Calculated properties

According to r2SCAN meta-GGA, K3Pt2O6 (R-3) has a bandgap calculated with spin–orbit coupling (SOC) of 0.00 eV. According to r2SCAN meta-GGA, VCo5Ni6 (Immm) has an ωp of 3.57 eV, a Fermi-surface rms average of vF of 2.80 ×10⁵ m/s, a ρ0λ product of 13.0 ×10⁻¹⁶ Ω m², a minimum plasma frequency of 3.32 eV, a largest principal value of ωp of 4.03 eV and a resistivity–mean free path product along the best axis of 10.7 ×10⁻¹⁶ Ω m². At the r²SCAN+rVV10 level, CrPSeS3 (C2/m) shows an rms displacement of Cr along the a axis at 298 K of 0.080 Å, an RMS atomic displacement (Cr, b axis, 298 K) of 0.085 Å, a root-mean-square displacement of chromium along the c axis at 298 K of 0.109 Å, an rms displacement of P along the a axis at 298 K of 0.079 Å, an RMS atomic displacement (P, b axis, 298 K) of 0.093 Å and a root-mean-square displacement of phosphorus along the c axis at 298 K of 0.105 Å. According to HSE06 hybrid DFT, a vacant cadmium site in ordered Cd0.5Zn0.5Te (P-4m2) (remark: further charges may be stable) has a (0/2+) thermodynamic transition level above the valence band edge of 0.05 eV, a (0/2+) thermodynamic transition level below the conduction band edge of 1.77 eV, a (−/0) thermodynamic transition level above the valence band edge of 0.41 eV, a (−/0) thermodynamic transition level below the conduction band edge of 1.41 eV, a (2−/−) thermodynamic transition level above the valence band edge of 0.53 eV and a (2−/−) thermodynamic transition level below the conduction band edge of 1.29 eV. At the r2SCAN meta-GGA level, L10 FePt (001) (P4/mmm) (Fe termination above Pt) shows a work function of 4.44 eV. According to r2SCAN meta-GGA, a neutral Si vacancy (next to 9 Si, 1 Ti, 2 W and 2 Zr) in ZrTiW2Si8 (C222) (24-atom cell) has an average outward breathing displacement of the defect's nearest neighbours of -0.021 Å and a largest displacement of a host atom of 0.101 Å. At the r2SCAN meta-GGA level, CaTaRh2 (100) (P4/mmm) (a half-occupied layer of Rh termination above CaTa) shows a surface formation energy of 1.74 J m⁻². At the r2SCAN meta-GGA level, KSrYWO6 (F-43m) shows a mean Bader effective charge QB of K of 0.84 e, a mean Bader effective charge QB of Sr of 1.67 e, a mean Bader effective charge QB of Y of 2.23 e, a mean Bader effective charge QB of W of 3.18 e and a mean Bader effective charge QB of O of -1.32 e. According to r2SCAN meta-GGA, Ti2VZn2 (C2/m) has an ωp of 2.60 eV, a Fermi-surface rms average of vF of 2.39 ×10⁵ m/s, a ρ0λ product of 19.0 ×10⁻¹⁶ Ω m², a minimum plasma frequency of 2.04 eV, a largest principal value of ωp of 3.28 eV and a resistivity–mean free path product along the best axis of 12.1 ×10⁻¹⁶ Ω m². According to PET-OMat-S (machine-learned potential), Ti2RuZn (P4/mmm) has a lowest zone-center optical phonon frequency (negative if imaginary) of 150.0 1/cm. At the r2SCAN meta-GGA level, ZrNiIrB metallic glass (atomic ratio Zr:Ni:Ir:B = 50:24:7:19) (remark: a learned potential made the glass) shows a density ρ of 7.756 g/cm^3 and a formation energy E_f of -0.404 eV/atom. At the r2SCAN meta-GGA level, FeGeO (Amm2) shows a mean Bader effective charge QB of Fe of 1.16 e, a mean Bader effective charge QB of Ge of 0.08 e and a mean Bader effective charge QB of O of -1.24 e. At the HSE06 with spin–orbit coupling level, hole carriers in La3SnO6 (Cmc2_1) shows a largest ratio of power factor to scattering time at 600 K of 0.27 ×10¹⁰ W/(m K² s) and a largest ratio of power factor to scattering time at 900 K of 0.088 ×10¹⁰ W/(m K² s). According to r2SCAN meta-GGA, V4Mn5Zn (P4/mmm) has a volume of 13.7 Å³/atom. At the r²SCAN with HSE06 band edges level, the hydrogen interstitial in PdSeO4 (C2/c) (in equilibrium with the host's decomposition products) shows a formation energy (charge +1, Fermi level at VBM) of 0.16 eV and a formation energy (charge -1, Fermi level at VBM) of 2.81 eV. According to HISS, Cs2SrSn2Se4 (010) (C2/m) (thickness t = 4.2 Å) (remark: doubtful: the cells may differ in a second way, such as a distortion that only some of them made, so their differences needn't come from the stated change) has a CBM depth below vacuum of 2.87 eV.